Simulation summary

Task: estimate the r2SCAN, with independent particles result for TiW7 (P4/mmm).
Answer: Im(ñ) of the film at 365 nm 2.75 and film refractive index at 365 nm 3.17

Q: What does r2SCAN, with independent particles give for Sc5S7 (C2/m)?
A: The Im(ñ) of the film at 365 nm is 1.25 and the film refractive index at 365 nm is 3.51.

Q: What does r2SCAN, with independent particles give for Fe2NiB (Pnma, #62)?
A: The Im(ñ) of the film at 365 nm is 2.68 and the film refractive index at 365 nm is 2.23.

Q: What does r2SCAN, with independent particles give for Sc5O2 (C2/c, #15)?
A: The Im(ñ) of the film at 365 nm is 1.77 and the film refractive index at 365 nm is 2.11.